r²SCAN+rVV10 run on Li₂TiMoO₆ (R3) finished: volume of the conventional unit cell (hexagonal axes, Z = 3) = 296.7 Å³
r2SCAN meta-GGA run on ScNi₃Ga₂ (P6₃/mmc) finished: volume of the unit cell (12 atoms) = 160.8 Å³
DFT (PBE) run on ZrTiVN₃ (P3m1) finished: cell volume = 60.85 Å³, number of atoms in the cell = 6
PET-OMAD-S (machine-learned potential) run on HfWN₂ (P6̄m2) finished: unit-cell volume = 49.43 Å³, number of atoms in the cell = 4, volume per atom = 12.36 Å³
r2SCAN meta-GGA run on CaY₃Sc₄Te₈ (R3̄m) finished: volume of the conventional unit cell (hexagonal axes) = 1326 Å³, number of atoms in the cell = 48, volume per atom = 27.62 Å³
r2SCAN meta-GGA run on 1T-lithium titanium disulfide finished: unit-cell volume (4 atoms) = 63.49 Å³, volume per atom = 15.87 Å³
LAK run on La₂CuGeAl₆ (P4mm) finished: unit cell volume = 205.9 Å³, number of atoms in the cell = 10
DFT (PBEsol) run on YbNiC2 (Amm2) finished: unit-cell volume = 92.76 Å³, number of atoms in the cell = 8
r2SCAN meta-GGA run on Ga₂GeO₅ (R3̄m) finished: unit-cell volume (hexagonal axes, 24 atoms) = 295.9 Å³
r²SCAN+SOC run on trizirconium tetranitride (R3̄m) finished: cell volume (hexagonal axes) = 258.8 Å³, number of atoms in the cell = 21
rigid-ion Morse (force field) run on Ca2Ti2SnO8 (C2/m) finished: unit cell volume (26 atoms) = 341.4 Å³, volume per atom = 13.13 Å³
r²SCAN+D4 run on TiTa₂ (P3̄m1) finished: volume of the conventional unit cell (Z = 1) = 53.04 Å³
r2SCAN meta-GGA run on Sc₃Al₅O₁₂ (Ia3̄d) finished: conventional cell volume = 1590 Å³, number of atoms in the cell = 160, volume per atom = 9.940 Å³
SevenNet-l3i5 (machine-learned potential) run on NaBaZrTaO6 (F-43m) finished: unit cell volume (Z = 4) = 563.3 Å³
r2SCAN meta-GGA run on GdMg4Pd4Ag (P4/m) finished: cell volume V (10 atoms) = 175.1 Å³
r2SCAN meta-GGA run on ZnCuSn₂O₆ (R3) finished: cell volume (hexagonal axes) = 341.7 Å³, number of formula units Z = 3